junction between GaP₀.₅As₀.₅ and Ga₀.₃₇₅Al₀.₆₂₅As, (001) orientation, at the in-plane lattice constant of GaAs; HSE06 with spin–orbit coupling; conduction band offset (Ga0.375Al0.625As relative to GaP0.5As0.5): 0.009 eV; valence band offset (GaP0.5As0.5 relative to Ga0.375Al0.625As): 0.211 eV; calculated bandgap of GaP0.5As0.5: 1.734 eV; calculated bandgap of Ga0.375Al0.625As: 1.955 eV
V₅S₄ [I4/m], (101) surface, t_film = 11.8 Å; HSE06; WF: 3.8 eV
SnZnCoRh [F4̄3m], (110) surface, t_film = 6.4 Å; HISS (remark: doubtful); spin polarization near E_F: 20.15 %
Bi₂BaO₄ [C2/m], substitutional Pb on the Bi site, 4i site at (0.1, 0, 0.81), under the growth conditions most favorable for the defect; r2SCAN+rVV10 with HSE06 band edges; defect formation energy at the valence band maximum (q = +1): 0.65 eV; defect formation energy at the valence band maximum (q = 0): 1.29 eV; defect formation energy at the valence band maximum (q = -1): 2.33 eV